Simulation summary

Mg5RhPt4 intermetallic in #123 was studied in r2SCAN, where its width of hyperbolic range equals 0.00 eV and its mean interband ε2 from 800 to 2500 nm equals 44.